DFT results

Within r²SCAN, Rb2Cd2AsBi in P4mm, no. 99 is found to have a heat of formation of -0.46 eV per atom.
Hf3ZrAl2 in Fmm2, no. 42 was studied in r²SCAN, where its heat of formation equals -0.32 eV per atom.
Within r²SCAN, SrRu2Te5 in P21/c is found to have a heat of formation of -0.68 eV per atom.
Within r²SCAN, BaMgO2 in Cmcm, no. 63 is found to have a heat of formation of -2.79 eV per atom.